Calculated properties

We ran DFT (r2SCAN) on TiSnSi2O8 (Pmmm) (remark: doubtful: the cell and its end members may not have kept one structure) and found that its energy of mixing from TiSiO4 and SnSiO4 in the Pmmm structure is 14.94 meV/atom.